{"formula": "CdMoO2(PO4)", "sg": "P21/c, No. 14", "xc": "r2SCAN+rVV10", "formation energy [eV per atom]": -2.2}
{"formula": "TiAu4Zn5", "sg": "P4/mmm, No. 123", "xc": "r²SCAN", "volume [Å³ per atom]": 16}
{"formula": "CdSiAsP", "sg": "I212121", "case": "Cd vacancy, in the growth that favours it most", "xc": "r2SCAN with HSE06 band edges", "formation energy with Fermi level at valence band top (charge +2) [eV]": 2.45, "formation energy with Fermi level at valence band top (charge +1) [eV]": 2.74, "formation energy with Fermi level at valence band top (charge 0) [eV]": 2.54, "formation energy with Fermi level at valence band top (charge -2) [eV]": 3.20}
{"formula": "Sr2RhSb2", "sg": "C2/m, No. 12", "xc": "r2SCAN+rVV10", "mean Bader charge (Sr) [e]": 1.36, "mean Bader charge (Rh) [e]": -0.93, "mean Bader charge (Sb) [e]": -0.90}